L12-ordered CoPd3 / GGA-PBEsol / mean spin polarization of the phonon-limited electrical conductivity: 77 % / max. current spin polarization P_max over all directions (e–ph scattering only): 77 % / absolute value of the average spin polarisation of the phonon-limited current: 77 % / electron-phonon resistivity at 300 K along the direction of highest conductivity: 4.04 μΩ cm